Li₇O₂I₃ (space group I4/mmm) was studied in r²SCAN+D4, where its electron effective mass equals 0.80 m_0.
K₂ThGeTe₄ (space group P2/m) was studied in r²SCAN+rVV10, where its electron effective mass equals 0.84 m_0.
Within DFT-r2SCAN, rhombohedral NdAl₃(BO₃)₄ is found to have an electron effective mass of 3.00 m_0.
Within r²SCAN+U, Sr₂MnWO₆ (space group P2₁/c) is found to have an electron effective mass of 2.70 m_0.
Within DFT-r2SCAN, Na₂Ge₄O₉ (space group Pca2₁) is found to have an electron effective mass of 0.38 m_0.
Within DFT-r2SCAN, K2MgSi3O8 (space group P1) is found to have an electron effective mass of 0.50 m_0.
Na₃LiCrSbO₆ (space group C2) was studied in r²SCAN+U, where its electron effective mass equals 0.55 m_0.
C₈H₁₂I₂ (space group C2/c) was studied in r²SCAN+rVV10, where its electron effective mass equals 2.10 m_0.
Ag₂NiCl₄ (space group Cmmm) was studied in r²SCAN+U, where its electron effective mass equals 5.80 m_0.
Li₄CdN₂ (space group C2/m) ((0001) in-plane biaxial strain of -2.4%) was studied in DFT-PBEsol (remark: doubtful), where its electron effective mass equals 0.61 m_0.
Within MS2, ScIn₂N₃ (space group P3̄m1) is found to have an electron effective mass of 0.15 m_0.
Within DFT-PBEsol, CaMg₃Si₂ (space group Pn3̄m) (remark: doubtful: the gap is so narrow that the bands may be inverted) is found to have an electron effective mass of 0.19 m_0.
Pb₃ZnSSe₃ (space group Cm) was studied in DFT (LDA), where its electron effective mass equals 0.39 m_0.
Within HSE06+D3, P₂OS₂ (space group C2/m) (remark: doubtful) is found to have an electron effective mass of 0.45 m_0.
Within r²SCAN+rVV10, SiTe (space group Cmc2₁) is found to have an electron effective mass of 0.25 m_0.
Within DFT-r2SCAN, Ba₂HoNbO₆ (space group Fm3̄m) is found to have an electron effective mass of 0.76 m_0.
Within DFT-r2SCAN, Pb₇Se₃Te₄ (space group R3m) (remark: doubtful) is found to have an electron effective mass of 0.20 m_0.
Within r²SCAN+U, Rb₂Mn₂(SO₄)₃ langbeinite is found to have an electron effective mass of 0.51 m_0.
Within DFT-r2SCAN, SrCdWMoO8 (space group I-4) is found to have an electron effective mass of 1.05 m_0.
Within rVV10, LaY₃O₄Br₂I₂ (space group I4mm) is found to have an electron effective mass of 1.80 m_0.
HfTi₃O₈ (space group Cm) ((001) in-plane biaxial strain of -2%) was studied in DFT-r2SCAN, where its electron effective mass equals 0.74 m_0.
Within DFT-HSE06, InAlB₂Sb₄ (space group I4̄2m) (remark: doubtful: the gap is so narrow that the bands may be inverted) is found to have an electron effective mass of 0.09 m_0.
Within DFT-r2SCAN, Zn₄S₂TeSe (space group I4̄) (m/n superlattice, m = 1, n = 1) is found to have an electron effective mass of 0.16 m_0.
C₁₀H₁₄Cl₃NO₅ (space group P2₁) was studied in r²SCAN+rVV10, where its electron effective mass equals 8.70 m_0.
GaAl₄Sb₅ (space group Cm) was studied in DFT-PBEsol, where its electron effective mass equals 0.19 m_0.
Within r²SCAN+rVV10, Cs₂Ce₂NpS₆ (space group C2/m) is found to have an electron effective mass of 21.00 m_0.
BaPbTe₂ (space group R3m) was studied in DFT (LDA), where its electron effective mass equals 0.21 m_0.
TlBiZn₂Cl₈ (space group R3̄) was studied in r²SCAN+rVV10, where its electron effective mass equals 1.30 m_0.
RbAuCl₄ (space group P2₁/c) (same cell size and shape as KAuCl₄) was studied in DFT-PBEsol, where its electron effective mass equals 0.85 m_0.
Sm4Si2O7S3 (space group I41/amd) was studied in DFT-r2SCAN, where its electron effective mass equals 1.90 m_0.
NiVO(PO4)2 (space group Pnma) was studied in r²SCAN+U, where its electron effective mass equals 39.00 m_0.
Within r²SCAN+rVV10, LiAgSnCl4 (space group Imma) is found to have an electron effective mass of 0.93 m_0.